First-principles data

- ScZr3Ru4 (R-3m, #166): r2SCAN meta-GGA ΔEf -0.74 eV per atom
- K3AgCo2Cl8 (P-3m1, #164): r²SCAN+U+rVV10 ΔEf -1.46 eV per atom